Simulation summary

cubic Ta3Co3Sb4 (I-43d) was studied in hybrid DFT (HSE06), where its computed minimum direct energy gap equals 1.03 eV.

Within DFT (r2SCAN), Pd8Zn2Bi (C2/m) is found to have a mean ε2 over 800–2500 nm (interband only, no Drude term) of 47.

The (101) surface of Ca2MgIr4Ge3 (P-4m2) (ending in MgIr over IrGe) was studied in DFT (r2SCAN), where its WF equals 4.16 eV.

monoclinic Cu4SnPbTe6 (Cm) was studied in DFT (PBEsol), where its vL (polycrystal) equals 3.375 km/s, its transverse wave speed cT in a polycrystalline solid equals 1.604 km/s and its Debye characteristic temperature from elastic data equals 176.0 K.

Within DFT (r2SCAN), orthorhombic VAuZn (Cmcm) is found to have a DOS at EF with SOC of 0.56 per eV per atom.

the Al(111)–single-layer GeSe interface was studied in r2SCAN+rVV10, where its unrelaxed W_sep equals 0.641 J/m^2, its interfacial separation d_int equals 2.93 angstrom, its contact work function equals 4.11 eV and its vacuum-level shift ΔE_vac upon sheet adsorption equals 0.177 eV.

Within DFT (r2SCAN), tetragonal Sc5Si2Te (I4/mcm) is found to have an E_f of -0.84 eV/atom.

orthorhombic Sc7Al3 (Immm) was studied in DFT (r2SCAN), where its number of electrons outside the atoms per formula unit equals 0.45.

An indium antisite on the antimony site in monoclinic InSb2S4Cl (C2/m) (Wyckoff position 4i (0.45, 0, 0.22), at the chemical potential limit that most favours the defect) was studied in r2SCAN+rVV10 with HSE06 band edges (remark: further charges may be stable), where its defect formation enthalpy with the Fermi energy at midgap equals 0.71 eV.

rhombohedral SrHf(BO3)2 (R-3) was studied in an estimate of Ce³⁺'s light (r2SCAN+U ΔSCF and a learned potential's force constants, scaled to measurement), where its predicted energy of the 5d–4f luminescence of Ce³⁺ equals 3.91 eV.

Within DFT (r2SCAN), hexagonal YHSe (P-6m2) (remark: signs depend on the cell's orientation) is found to have an electronic contribution to the Pockels coefficient r22 of 0.69 pm/V.

GaBPSb (I212121) was studied in DFT (PBEsol), where its bulk modulus B0 equals 92 GPa.

Within DFT (r2SCAN), Sc8As3SeS4 (R-3m) is found to have an optical reflectivity R at 450 nm of 25 %, an optical reflectivity R at 550 nm of 24 %, an optical reflectivity R at 633 nm of 21 % and an optical reflectivity R at 650 nm of 20 %.

Within DFT (r2SCAN), rhombohedral Mn3GaVSe8 (R3m) (T = 300 K) (remark: metallic, and in good metals electrons carry most of the heat; the lattice part leaves out scattering by electrons, so may be too high) is found to have a lattice thermal conductivity along the a axis of 1.9 W m-1 K-1, a lattice thermal conductivity along the b axis of 1.9 W m-1 K-1 and a phonon thermal conductivity parallel to c of 1.8 W m-1 K-1.

tetragonal IrIn6 (P4/mmm) (under biaxial strain of -1.5% in the (110) plane) was studied in DFT-LDA, where its computed bandgap equals 0.00 eV.

triclinic CsGeTaSe5 (P-1) was studied in r2SCAN+rVV10, where its E above hull equals 0.0 meV per atom, its atomization energy per atom equals 4.19 eV/atom, its calculated density equals 5.61 g/cc and its formation energy per atom including spin-orbit coupling equals -0.857 eV/atom.

Within DFT (r2SCAN), monoclinic LaTa3O9 (P21/m) is found to have an average volume of lanthanum atoms by Bader partitioning of 18.1 Å3, an average volume of tantalum atoms by Bader partitioning of 9.1 Å3 and an average volume of oxygen atoms by Bader partitioning of 13.9 Å3.

Within r2SCAN+U, trigonal BaLa2Co3O9 (P-3) is found to have an E_f of -2.30 eV/atom.

cubic Hg3S2Cl2(100) on top of cubic SrTiO3(100) was studied in r2SCAN+rVV10, where its work of separation per unit area equals 0.850 J/m^2, its d_min (film–substrate) equals 2.08 angstrom and its interfacial dipole shift equals 2.88 eV.

trigonal LiTlZrF6 (P312) (under biaxial strain of +1.5% in the (0001) plane) was studied in DFT (r2SCAN), where its static k value equals 9.2.

Within PBE+U, Ba3NiTa2O9 (P-3m1) is found to have an E_f of -3.08 eV/atom.

Within r2SCAN+rVV10, La3NSe2 (C2/c) is found to have a hyperbolic spectral bandwidth Δ(ħω) of 0.00 eV and a mean ε2 over 800–2500 nm (interband only, no Drude term) of 7.1.

BiMnIrO6 (P42nm) was studied in r2SCAN+U, where its phonon band centre equals 330 cm⁻¹, its Debye temperature from the first moment of the phonon density of states equals 634 K, its largest gap in the vibrational density of states (VDOS) equals 9 cm⁻¹, its zero-point energy correction equals 61.4 meV per atom and its mass-specific isochoric heat capacity at 298 K equals 0.321 J/(g K).

Within phonons at Γ and the response to a field (r2SCAN), Pd3SnO8 (P21/c) (temperature: 900, bands: hse06, carriers: electrons, doping: 19) is found to have a static dielectric constant used in AMSET of 18.1 and an effective polar phonon energy of 50 meV.